Calculated properties

Within SOGGA, YScO4 [Cm, No. 8] is found to have a direction-averaged optical dielectric constant of 4.618 and an orientationally averaged refractive index in the long-wavelength limit of 2.149.
Within evGW0@r2SCAN, ordered Ga0.5Al0.5N [R3m, No. 160] (pressurized to 2 GPa) is found to have a calculated minimum direct energy gap of 4.591 eV.
Within PBE+D3, hcp rhenium is found to have a bulk elastic modulus of 385 GPa. As measured, it has a bulk modulus of 372 GPa (300 K).
Within r2SCAN+rVV10, NdHoCl3 [C2/m, No. 12] is found to have an E_form of -2.23 eV/atom.
Within r2SCAN+rVV10, AuAlSe2 [P42/m] is found to have a vibrational contribution to the free energy at 50 K of 30 meV per atom, a vibrational contribution to the free energy at 100 K of 23 meV per atom, a vibrational contribution to the free energy at 200 K of -2 meV per atom, a vibrational contribution to the free energy at 298 K of -38 meV per atom, a vibrational contribution to the free energy at 600 K of -190 meV per atom and a vibrational contribution to the free energy at 1000 K of -450 meV per atom.
Within r2SCAN, Ca8InGa2 [Immm, No. 71] is found to have a plasma energy of 1.75 eV, a r.m.s. Fermi speed of 3.51 ×10⁵ m/s, a figure of merit ρ_0λ of 60.2 ×10⁻¹⁶ Ω m², a minimum plasma energy ħω_p of 1.48 eV, a plasma frequency along the direction where it is highest of 2.04 eV and a resistivity × MFP along the best axis of 40.4 ×10⁻¹⁶ Ω m².
Within r2SCAN+rVV10, NiCu2 [P-3m1, No. 164] is found to have a density of states within about 0.2 eV of the Fermi energy of 0.568 states/eV per atom, an average v_F of 4.965 10⁵ m/s, a Drude plasma energy ħω_p averaged over directions of 6.180 eV, a Drude ħω_p (ab-plane component) of 6.326 eV, a c-axis Drude plasma frequency of 5.878 eV and a (ρλ)_avg over directions of 7.104 10⁻¹⁶ Ω m².
CaHfTiPt2 [I-4m2, No. 119] was studied in r2SCAN (remark: metallic, and in good metals electrons carry most of the heat), where its electronic thermal conductivity κ_e at 300 K estimated using the Wiedemann-Franz law equals 30 W/mK, its bulk-to-shear modulus ratio equals 2.98, its longitudinal sound velocity equals 4.12 km s⁻¹, its shear wave velocity equals 1.99 km s⁻¹, its mean sound velocity v_m equals 2.23 km s⁻¹, its Debye temp. equals 239 K and its minimal lattice thermal conductivity (k_min) equals 0.58 W/mK.
The (11-1) surface of C16H14CaN2O4 [C2/c] (ending in O (out of COH2) over H, half a plane of H, CH2 (out of COH2) and C3OH, from the bulk band edges) was studied in r2SCAN+rVV10, where its surface electron affinity equals 2.97 eV.
Y2N [I41/amd, No. 141] was studied in PBEsol, where its calculated bandgap energy equals 0.00 eV.
Within r2SCAN, EuAu2In4 [Pnma, No. 62] is found to have a density of states at the Fermi level with spin-orbit coupling of 0.42 per eV per atom.
CsAg2MoCl8 [P-1, No. 2] was studied in r2SCAN+U+rVV10, where its maximum ρλ over the transport axes equals 608 ×10⁻¹⁶ Ω m² and its spin polarization of the current equals 100 %.